Within PBEsol, Cd3S2Te in Immm, #71 is found to have a unit cell volume (12 atoms) of 266.5 Å³.
SiSn in P6_3/mmc, #194 was studied in PBE, where its unit cell volume (4 atoms) equals 91.75 Å³.
Within PET-MAD-S 1.6 (machine-learned potential), W3MoGeSi7 in Cm, #8 is found to have a unit cell volume of 324.6 Å³, a number of formula units Z of 2 and a volume per atom of 13.53 Å³.
BaZrSnO5 in C2/c, #15 was studied in r2SCAN, where its unit cell volume equals 519.9 Å³ and its number of atoms in the cell equals 32.